DFT results

Task: estimate the r²SCAN result for BaMnO$_2$Se (Cmcm, #63) (T = 600 K).
Answer: median mean free path of heat-carrying phonons 8.2 nm, median group velocity of heat-carrying phonons 3.2 km/s and median heat-carrier lifetime 2.3 ps

Q: What does HSE give for Nb$_2$Ni (Fmmm, #69) (ordered, space group Fmm2) (remark: doubtful: it includes the strain energy of another functional's geometry)?
A: The total energy with respect to the Fmmm-ordered phase is -0.005 meV/atom.

Q: What does r2SCAN+rVV10 give for C$_{10}$H$_8$O$_4$N$_6$ (P-1, #2)?
A: The electron occupation of the 2p subshell per carbon atom is 2.5, the barycentre of the filled part of the C 2p band referenced to the valence band edge E$_v$ is -5.64 eV, the electron occupation of the 1s subshell per hydrogen atom is 0.7, the barycentre of the filled part of the H 1s band referenced to the valence band edge E$_v$ is -5.59 eV, the electron occupation of the 2p subshell per oxygen atom is 4.5 and the barycentre of the filled part of the O 2p band referenced to the valence band edge E$_v$ is -4.56 eV.

Q: What does r²SCAN give for TiV$_2$P (Cmcm, #63)?
A: The CIELAB lightness L* is 78, the CIELAB a* (+ red, − green) is 0.00, the CIE b* is 2 and the CIELAB chroma is 2.

Q: What does r2SCAN+rVV10 give for SiSb$_4$ (R-3, #148)?
A: The formation enthalpy is 0.1 eV/atom.

Q: What does PBEsol+D3(BJ) give for tellurium substituting for iodine in Ba$_2$AgO$_6$I (R-3, #148) (1 out of 4) (remark: doubtful: it includes the strain energy of another functional's geometry)?
A: The substitution energy E$_{sub}$ is -1.5 eV.

Q: What does r²SCAN give for a (01-12) slab of Ac$_3$Rh$_2$ (R-3c, #167)?
A: The E$_{ads}$(H) from r2SCAN is -0.70 eV, the E$_{ads}$(S) from r2SCAN is -2.972 eV and the r2SCAN adsorption energy of H relative to that of S is 2.27 eV.

Q: What does r²SCAN give for ordered K$_{0.5}$Rb$_{0.5}$NaCdTe$_2$ (C222, #21)?
A: The ε$_∞$ (isotropic average) is 5.395 and the orientationally averaged refractive index in the long-wavelength limit is 2.323.

Task: estimate the r2SCAN+rVV10 result for LiK2SbI6 (R3, rhombohedral).
Answer: electron occupation of the 3p subshell per potassium atom 6.0, barycentre of the filled part of the K 3p band referenced to the valence band edge E$_v$ -13.06 eV, electron occupation of the 5s subshell per antimony atom 2.0, barycentre of the filled part of the Sb 5s band referenced to the valence band edge E$_v$ -8.03 eV, electron occupation of the 5p subshell per antimony atom 2.4 and electron occupation of the 5p subshell per iodine atom 5.5

Q: What does r2SCAN with HSE06 band edges give for the TiN/In$_2$AsP(110) interface (remark: this method failed a lab check: a barrier's change between two contacts on one III–V crystal; this method failed a lab check: a barrier's change between two nitrides or other such compounds on Si or Ge)?
A: The electron injection barrier is -0.153 eV and the hole injection barrier is 0.904 eV.

Q: What does r²SCAN give for BaLa2Ti3O10 (P21/m)?
A: The convex hull distance ΔE$_{hull}$ is 0.0 meV/atom, the cohesive energy is 6.84 eV/atom and the calculated density is 5.59 g/cm^3.

Q: What does r2SCAN+rVV10 give for WMoAsPBr2 (P3m1, trigonal) (superlattice with 1/1 periodicity)?
A: The V/N is 20 Å^3/atom.

Q: What does r2SCAN+U and HSE06 give for LiFeAs$_2$O$_7$ (C2, #5)?
A: The band center of the strongest IR absorption is 815 cm-1, the absolute infrared intensity of the most intense band is 1642 km/mol, the sum of IR intensities is 8756 km/mol and the highest polar LO phonon frequency is 999 cm-1.

Q: What does r²SCAN give for Mg2Pd5Pt (Pbam)?
A: The V/N is 15 Å^3/atom.

Q: What does r²SCAN give for the Ti/GaP(110) interface?
A: The interfacial energy γ is -2.14 J/m².

Task: estimate the r²SCAN result for SrTaO$_3$ (P4/mbm, #127).
Answer: density of states at the Fermi level with spin-orbit coupling 0.24 per eV per atom

Task: estimate the r2SCAN+SOC result for Na$_2$ZnGe (Cmcm, #63) (remark: The undoped crystal's own electrons and holes change the coefficient by 10 μV/K or more up to 10²⁰ per cm³ at 300 K, up to 10²⁰ at 600 K and up to 10²⁰ at 900 K, and the second set's often at heavier doping and lower temperature too. Those values, of which some even have their sign reversed, hang on the overlap, and on giving electrons and holes the same relaxation time. r2SCAN can close a real gap. HSE06 gives these bands no gap).
Answer: undoped thermopower at room temperature with ∇T along c -71 μV K⁻¹, undoped thermopower at 600 K with ∇T along c -102 μV K⁻¹ and undoped thermopower at 900 K with ∇T along c -114 μV K⁻¹

Task: estimate the GGA-PBEsol result for Na$_2$Mo$_2$O$_7$ (P-1, #2).
Answer: θ$_D$ from the mean sound velocity 229.9 K

Task: estimate the r2SCAN+SOC result for Ba$_2$SrBN$_3$ (P4/mmm, #123) (remark: The undoped crystal's own electrons and holes change the coefficient by 10 μV/K or more up to 10¹⁸ per cm³ at 900 K, and the second set's often at heavier doping and lower temperature too. Those values hang on the gap, and on giving electrons and holes the same relaxation time. r2SCAN usually makes a gap too narrow).
Answer: intrinsic Seebeck coefficient at 600 K -244 μV K⁻¹ and intrinsic Seebeck coefficient at 900 K -166 μV K⁻¹

Q: What does r²SCAN give for LaMnIn$_5$ (P4/mmm, #123)?
A: The magnetic moment per atom is 0.0 μB/atom.

Q: What does r2SCAN with HSE06 band edges give for iron substituting for scandium in ordered Sc$_{0.5}$Al$_{0.5}$N (Pmc2$_1$, #26)?
A: The acceptor ionization energy (0/−) is 2.97 eV, the (0/−) CTL below the CBM is 1.25 eV, the (−/2−) CTL above the VBM is 4.06 eV and the (−/2−) CTL below the CBM is 0.17 eV.

Q: What does r²SCAN give for Ba$_2$Pt$_6$GeB (R-3m, #166)?
A: The V/N is 19 Å^3/atom.

Q: What does r²SCAN give for La$_4$GaSiN (Cmcm, #63)?
A: The imaginary part of the interband dielectric function at 3 eV is 10 and the imaginary part of the interband dielectric function at 5 eV is 6.2.

Task: estimate the r2SCAN+rVV10 result for Cs$_2$PuSe$_3$ (C2/c, #15).
Answer: formation enthalpy -1.5 eV/atom